Simulation summary

formula	symmetry	method	mean ε2 of the transitions between bands from 800 to 2500 nm	mean absorption of a small sphere in water from 700 to 1350 nm [μm² per μm³]	mean absorption of a small sphere in water from 400 to 700 nm [μm² per μm³]
Ta2Nb2AuC3	#194	r²SCAN	42.8	3.6	14.5